crystal & symmetry & case & functional & remark & result & measured \\
\hline
monoclinic ReMo$_2$S$_6$ & Cm, monoclinic & sheet, 1-layer & PBE+D3(BJ) & - & cleaving energy 0.57 J/m2 & - \\
orthorhombic ReNbSi & Pnma, orthorhombic & - & DFT (r2SCAN) & - & cell volume per atom 15.2 Å^3/atom & - \\
Fe2O3 & C2/c & - & r²SCAN+U+rVV10 & - & magnetization M 0.00 μ_B/atom & Fe2O3 (γ): saturation moment per atom = 0.48 μB (0 K) \\
HfTi2C3 & P-3m1 & - & DFT-PBEsol & - & lowest q = 0 optical phonon frequency ν$_{opt}$ (minus sign if imaginary) 167.6 cm-1; ab-plane electron-phonon resistivity at 300 K 14.51 micro-ohm cm; c-axis electron-phonon resistivity at 300 K 12.99 micro-ohm cm; electron-phonon coupling constant λ 0.206; 300 K electron mean free path 20.26 nm & - \\
tetragonal CdTi & P4/nmm, tetragonal & +3% (001) biaxial strain & DFT-PBEsol & doubtful & strain energy per atom 13.56 meV atom⁻¹ & - \\
trigonal Mg$_2$P$_2$Se$_6$ & P$\bar{3}$1m, trigonal & temperature: 300, carriers: holes, doping: 19 & strained cells' stresses (r²SCAN+rVV10) & - & longitudinal elastic stiffness given to AMSET 48 GPa & - \\
cubic Ag$_3$OI & Pm$\bar{3}$m, cubic & - & DFT-PBEsol & - & theoretical density 8.261 g/cm³; mean distance to the closest neighbouring atom 2.460 angstrom; unit cell dimension a 4.543 angstrom; mean distance between the silver site and the 2 closest atoms 2.272 angstrom & - \\
cubic Be$_2$RhZr & Fm$\bar{3}$m, cubic & - & DFT (r2SCAN) & - & magnetization M 0.00 μ_B/atom & - \\
cubic FeMnSb & F$\bar{4}$3m, cubic & - & DFT (r2SCAN) & - & largest local moment 3.94 μ_B; μ_0M_s 0.43 T; magnitude of the spin polarization at the Fermi level 95 %; magnetic energy difference ΔE = E$_{other}$ − E$_{FM}$ (lowest-energy other order) -172.7 meV per magnetic atom & - \\
B2 AgMg & - & at p = 15 GPa & EAM (force field) & without LO-TO splitting & top zone-centre optical mode 307 cm-1 & - \\
hexagonal Na$_2$O$_2$ & P$\bar{6}$2m, hexagonal & - & r²SCAN, on the structure from HSE06, of the electrons alone, at long wavelengths & - & index of refraction computed with r²SCAN 1.531; birefringence Δn (r2SCAN) 0.142 & - \\
VW3 & Fm-3m & - & DFT-PBEsol & - & longitudinal wave speed c$_L$ in a polycrystal 5.296 km/s; aggregate shear-wave velocity V$_S$ 2.773 km/s; elastic Debye temperature θ$_D$ 374.3 K & - \\
orthorhombic SiO$_2$H$_2$F$_2$ & Pbca, orthorhombic & - & r²SCAN+rVV10 & - & magnetization M 0.00 μ_B/atom & - \\
tetragonal NbZr$_3$N$_4$ & P4/mmm, tetragonal & - & DFT-PBEsol & - & cell volume per atom 11.5 Å^3/atom & - \\
WC-type TaC & P$\bar{6}$m2, hexagonal & - & DFT-PBE & - & theoretical density 13.77 g/cm³; mean distance to the closest neighbouring atom 2.276 angstrom; unit cell dimension a 3.055 angstrom; c-axis lattice parameter 2.878 angstrom; C–neighbour distance averaged over the 6 closest atoms 2.276 angstrom & TaC (NaCl type, Fm-3m): density = 14.5 g/cm³ (X-ray density) \\
tetragonal ScLa$_3$Sb$_2$ & P$\bar{4}$m2, tetragonal & (001)-oriented surface & r²SCAN+rVV10 & - & surface formation energy 0.73 J/m2 & - \\
orthorhombic WKF$_7$ & Fmm2, orthorhombic & - & DFT (r2SCAN) & - & magnetization M 0.00 μ_B/atom & - \\
hexagonal MoP & - & +1.5% (10$\bar{1}$0) biaxial strain & DFT-PBEsol & - & DOS near E$_F$ (about ±0.2 eV) 0.387 states/eV per atom; ⟨v$_F$⟩ 6.275 10⁵ m/s; isotropically averaged Drude plasma energy 5.488 eV; direction-averaged resistivity scaling figure of merit (ρ$_{0λ}$) 11.14 10⁻¹⁶ Ω m²; strain energy per atom 9.393 meV atom⁻¹; mean in-plane normal stress in the tension-positive convention 6.952 GPa & - \\
triclinic AsCl$_2$F & P$\bar{1}$, triclinic & - & r²SCAN+rVV10 & - & theoretical density 2.77 g/cm³; cohesive energy 2.98 eV per atom & - \\
trigonal Be$_2$CaN$_2$ & P$\bar{3}$m1, trigonal & - & DFT-PBE & - & formation energy -1.00 eV per atom & - \\
bcc Au & - & - & PET-OMAD-S (machine-learned potential) & - & C$_{11}$ 155.9 GPa; C$_{12}$ 169.2 GPa; C$_{44}$ 57.31 GPa; maximum zone-centre phonon frequency ω$_{max}$ of the modelled cell 155.5 cm-1 & - \\
TbTh2Al6 & Cmmm & - & DFT (r2SCAN) & - & formation energy -0.49 eV per atom & - \\
tetragonal InIr$_2$Ac$_2$ & P4/mbm, tetragonal & - & DFT (r2SCAN) & - & theoretical density 12.18 g/cm³; cohesive energy 5.34 eV per atom; DOS at E$_F$ 0.464 per eV per atom & - \\
orthorhombic NO$_2$Br & Pnma, orthorhombic & - & HSE06+D3 & - & formation energy -0.03 eV per atom & - \\
rhombohedral VTaC$_2$ & R3m, rhombohedral & - & DFT-PBEsol & - & lowest q = 0 optical phonon frequency ν$_{opt}$ (minus sign if imaginary) 118.3 cm-1; ab-plane electron-phonon resistivity at 300 K 28.05 micro-ohm cm; c-axis electron-phonon resistivity at 300 K 40.34 micro-ohm cm; electron-phonon coupling constant λ 0.555; 300 K electron mean free path 4.054 nm & - \\
monoclinic CuLi$_2$Cl$_4$ & C2/m, monoclinic & - & DFT (r2SCAN) & - & largest local moment 0.58 μ_B; μ_0M_s 0.00 T; magnetic energy difference ΔE = E$_{other}$ − E$_{FM}$ (lowest-energy other order) -6 meV per magnetic atom & - \\
GaAl11O17 & P63/mmc & - & r²SCAN+rVV10 & - & theoretical density 3.46 g/cm³; formation energy ΔE$_{cp}$ relative to the most competing phases 79 meV atom⁻¹; cohesive energy 6.37 eV per atom & - \\
monoclinic TaNa$_3$O$_4$ & C2/c, monoclinic & - & r²SCAN+rVV10 & - & formation energy -2.55 eV per atom & - \\
LuMn5Bi6 & R-3m & - & DFT (r2SCAN) & - & formation energy -0.15 eV per atom & - \\
MoH & P63/mmc & - & DFT (r2SCAN) & - & theoretical density 9.24 g/cm³; formation energy ΔE$_{cp}$ relative to the most competing phases 6 meV atom⁻¹; DOS at E$_F$ 0.36 per eV per atom & - \\
orthorhombic KRbCsTe$_3$ & Amm2, orthorhombic & - & r²SCAN+rVV10 & - & theoretical density 3.77 g/cm³; cohesive energy 2.68 eV per atom & - \\
WS$_2$:Ta (N_Ta = 10^19 cm⁻³, T$_{growth}$ = 900 °C, anion share = 0.6) & - & - & VASP (PBEsol with hybrid band edges) & - & common logarithm of the number of holes per cubic centimeter 17.64; dopant chemical potential relative to saturation -0.799 eV & - \\